r²SCAN with spin–orbit coupling run on InAsS (#11) (remark: The undoped crystal's own electrons and holes change the coefficient by 10 μV/K or more up to 10²⁰ per cm³ at 300 K, up to 10²⁰ at 600 K and up to 10²⁰ at 900 K, and the second set's often at heavier doping and lower temperature too. Those values, of which some even have their sign reversed, hang on the overlap, and on giving electrons and holes the same relaxation time. r2SCAN can close a real gap. HSE06 gives these bands no gap) finished: undoped conductivity over relaxation time (best conducting, 600 K) = 56 ×10¹⁸ per Ω m s, undoped conductivity over relaxation time (best conducting, 900 K) = 64 ×10¹⁸ per Ω m s, undoped conductivity over relaxation time (second, 300 K) = 17 ×10¹⁸ per Ω m s, undoped conductivity over relaxation time (second, 600 K) = 23 ×10¹⁸ per Ω m s, undoped conductivity over relaxation time (second, 900 K) = 30 ×10¹⁸ per Ω m s
r²SCAN with spin–orbit coupling run on ZrI2 (Pmn21) (remark: The undoped crystal's own electrons and holes change the coefficient by 10 μV/K or more up to 10¹⁸ per cm³ at 300 K, up to 10²⁰ at 600 K and up to 10²⁰ at 900 K, and the second set's often at heavier doping and lower temperature too. Those values, of which some even have their sign reversed, hang on the gap, and on giving electrons and holes the same relaxation time. r2SCAN usually makes a gap too narrow. HSE06 gives these bands a gap of 0.65 eV) finished: undoped conductivity over relaxation time (c, 300 K) = 0.0097 ×10¹⁸ per Ω m s, undoped conductivity over relaxation time (c, 600 K) = 0.38 ×10¹⁸ per Ω m s, undoped conductivity over relaxation time (c, 900 K) = 1.3 ×10¹⁸ per Ω m s
HSE06 with spin–orbit coupling run on AgInGeTe4 (I-4) finished: undoped conductivity over relaxation time (a, 600 K) = 8.6e-05 ×10¹⁸ per Ω m s, undoped conductivity over relaxation time (a, 900 K) = 0.0065 ×10¹⁸ per Ω m s, undoped conductivity over relaxation time (c, 600 K) = 9.5e-05 ×10¹⁸ per Ω m s, undoped conductivity over relaxation time (c, 900 K) = 0.0070 ×10¹⁸ per Ω m s
r²SCAN with spin–orbit coupling run on ThGeTe (I4/mmm) (remark: The undoped crystal's own electrons and holes change the coefficient by 10 μV/K or more up to 10²⁰ per cm³ at 300 K, up to 10²¹ at 600 K and up to 10²¹ at 900 K, and the second set's often at heavier doping and lower temperature too. Those values, of which some even have their sign reversed, hang on the overlap, and on giving electrons and holes the same relaxation time. r2SCAN can close a real gap. HSE06 gives these bands no gap) finished: undoped conductivity over relaxation time (600 K) = 180 ×10¹⁸ per Ω m s, undoped conductivity over relaxation time (900 K) = 210 ×10¹⁸ per Ω m s